formula, symmetry, theory, volume of the conventional unit cell [Å³], number of formula units Z
thallium tin sulfide (Tl₂SnS₃), "C2/m, #12", GGA-PBEsol, 640.3, 4